We ran DFT-r2SCAN on Al6GaSb7 (R3m) and found that its volume of the conventional unit cell (hexagonal axes) is 1234 Å³ and its number of atoms in the cell is 42.
When post-perovskite calcium iridate is calculated with DFT-PBEsol (remark: doubtful), the volume of the conventional unit cell (Z = 4) is 222.6 Å³.
We ran DFT-r2SCAN on GaTa2Hf2Si (C2) and found that its volume of the conventional unit cell is 210.4 Å³, its number of formula units Z is 2 and its volume per atom is 17.54 Å³.
When A15 AuTa3 is calculated with SG4, the volume of the conventional unit cell (8 atoms) is 139.1 Å³.
When Zn4CdMgS6 (Pmm2) is calculated with PET-OMat-S+D3(BJ) (machine-learned potential), the volume of the conventional unit cell is 249.5 Å³ and the number of atoms in the cell is 12.
We ran DFT-HSE06 on CdHg6S7 (R3m) and found that its volume of the conventional unit cell (hexagonal axes) is 1087 Å³ and its number of atoms in the cell is 42.
We ran HSEsol on Sn5ZnHg6Cu11BTe24 (P1) and found that its volume of the conventional unit cell (48 atoms) is 1378 Å³ and its volume per atom is 28.70 Å³.
When BiCuHfS4 (Imma) is calculated with DFT-r2SCAN, the volume of the conventional unit cell (28 atoms) is 619.9 Å³ and the volume per atom is 22.14 Å³.
We ran DFT-PBEsol on BiPd2SbAs2 (P21) and found that its volume of the conventional unit cell is 248.8 Å³ and its number of formula units Z is 2.
We ran DFT-r2SCAN on Sr5O3 (Pmmn) and found that its volume of the conventional unit cell (Z = 10) is 2074 Å³.
When MgY3Sr3Se8 (R-3m) is calculated with r²SCAN+rVV10, the volume of the conventional unit cell (hexagonal axes) is 1246 Å³, the number of formula units Z is 3 and the volume per atom is 27.69 Å³.
When TaRuO4 (Cmmm) is calculated with SevenNet-0 (machine-learned potential), the volume of the conventional unit cell is 137.5 Å³, the number of atoms in the cell is 12 and the volume per atom is 11.46 Å³.
When HgCd3STe3 (Pm) is calculated with DFT-HSE06, the volume of the conventional unit cell is 261.6 Å³ and the number of formula units Z is 1.
When HgNiYGe2 (I-4m2) is calculated with MACE-MPA-0 (machine-learned potential), the volume of the conventional unit cell is 193.7 Å³ and the number of formula units Z is 2.
When Cu2FCl (P4/mmm) is calculated with DFT-PBEsol, the volume of the conventional unit cell (4 atoms) is 53.27 Å³ and the volume per atom is 13.32 Å³.
When Zn3BeTe4 (Pm) is calculated with DFT-PBE, the volume of the conventional unit cell (8 atoms) is 220.6 Å³.
When ScRbTe2 (R-3m) is calculated with r²SCAN+rVV10, the volume of the conventional unit cell (hexagonal axes, 24 atoms) is 810.0 Å³.
When Cu3FeSb4Te4 (Pm) is calculated with DFT-PBEsol (remark: not the ground state), the volume of the conventional unit cell (12 atoms) is 330.7 Å³.
We ran DFT-PBEsol on Sb2Se5 (P21/c) and found that its volume of the conventional unit cell is 802.4 Å³ and its number of atoms in the cell is 28.
We ran HISS on Ba2Ga3Si (P6/mmm) and found that its volume of the conventional unit cell (Z = 2) is 332.6 Å³ and its volume per atom is 27.72 Å³.
When Ni5PtAl2 (Pbam) is calculated with DFT-r2SCAN, the volume of the conventional unit cell (16 atoms) is 186.6 Å³.
We ran DFT-PBE on NbCu2NaS4 (Ama2) and found that its volume of the conventional unit cell is 797.4 Å³ and its number of atoms in the cell is 32.
We ran PET-OMat-S+D3(BJ) (machine-learned potential) on BiSbTe3 (P21/m) and found that its volume of the conventional unit cell is 328.7 Å³ and its number of atoms in the cell is 10.
When Y2Rh2Sn (P4/mbm) is calculated with DFT-r2SCAN, the volume of the conventional unit cell is 209.6 Å³, the number of formula units Z is 2 and the volume per atom is 20.96 Å³.